Crystal; Symmetry; Functional; Result
CmZn3As3; R-3; r2SCAN; "mean net Bader charge per curium atom 1.60 e; average partial charge on zinc by Bader partitioning 0.55 e; average partial charge on arsenic by Bader partitioning -1.09 e"
PNH3F5; P21/c, No. 14; r2SCAN+rVV10; "average partial charge on phosphorus by Bader partitioning 3.93 e; average partial charge on nitrogen by Bader partitioning -1.32 e; average partial charge on hydrogen by Bader partitioning 0.50 e; average partial charge on fluorine by Bader partitioning -0.82 e"
Sr6TaO8; Fm-3m, No. 225; r2SCAN; "average partial charge on strontium by Bader partitioning 1.54 e; average partial charge on tantalum by Bader partitioning 2.95 e; average partial charge on oxygen by Bader partitioning -1.50 e"
LaTeF; P63/mmc, No. 194; r2SCAN; "average partial charge on lanthanum by Bader partitioning 1.99 e; average partial charge on tellurium by Bader partitioning -1.15 e; average partial charge on fluorine by Bader partitioning -0.84 e"
Zr3TaC4; Cmmm; r2SCAN; "average partial charge on zirconium by Bader partitioning 1.99 e; average partial charge on tantalum by Bader partitioning 2.05 e; average partial charge on carbon by Bader partitioning -2.01 e"
La2RhIrGa; P4/nmm; r2SCAN; "average partial charge on lanthanum by Bader partitioning 1.45 e; average partial charge on rhodium by Bader partitioning -0.84 e; average partial charge on iridium by Bader partitioning -1.75 e; average partial charge on gallium by Bader partitioning -0.30 e"
KAu3Si2; C2/m; r2SCAN; "average partial charge on potassium by Bader partitioning 0.81 e; average partial charge on gold by Bader partitioning -0.82 e; average partial charge on silicon by Bader partitioning 0.83 e"
BaRhPtSn2; P4/nmm, No. 129; r2SCAN; "average partial charge on barium by Bader partitioning 1.30 e; average partial charge on rhodium by Bader partitioning -0.75 e; average partial charge on platinum by Bader partitioning -1.36 e; average partial charge on tin by Bader partitioning 0.41 e"
Rb6OI2Cl2; C2/m, No. 12; r2SCAN+rVV10; "average partial charge on rubidium by Bader partitioning 0.81 e; average partial charge on oxygen by Bader partitioning -1.51 e; average partial charge on iodine by Bader partitioning -0.82 e; average partial charge on chlorine by Bader partitioning -0.86 e"
SnVBr4; P2/m, No. 10; r2SCAN+U+rVV10; "average partial charge on tin by Bader partitioning 1.17 e; average partial charge on vanadium by Bader partitioning 1.35 e; average partial charge on bromine by Bader partitioning -0.63 e"
Rb2Mg5P4; Cmcm; r2SCAN; "average partial charge on rubidium by Bader partitioning 0.75 e; average partial charge on magnesium by Bader partitioning 1.60 e; average partial charge on phosphorus by Bader partitioning -2.37 e"
B2 UBi; -; r2SCAN+rVV10; "average partial charge on uranium by Bader partitioning 1.08 e; average partial charge on bismuth by Bader partitioning -1.08 e"